r²SCAN run on monoclinic IrRh₂S₆ in C2/m, No. 12 finished: states at Fermi level with spin-orbit coupling = 0.25 per eV per atom, cohesive energy with spin-orbit coupling = 4.34 eV/atom
r²SCAN run on tetragonal V₂ZrScSb₂ in I4mm, No. 107 finished: states at Fermi level with spin-orbit coupling = 0.44 per eV per atom